Crystal, Space group, Method, Result
CrNb2S4, Cc, r²SCAN+rVV10, conventional cell volume (28 atoms) 483.6 Å³
In2Ti4N3, P-3m1, r2SCAN, unit-cell volume 117.6 Å³; number of atoms in the cell 9